DFT results

- cubic Pb$_4$Se$_3$Te (space group Pm$\bar{3}$m): HSE06 (remark: doubtful: it includes the strain energy of another functional's geometry) mixing enthalpy with respect to Fm$\bar{3}$m PbSe and Fm$\bar{3}$m PbTe 25.89 meV/atom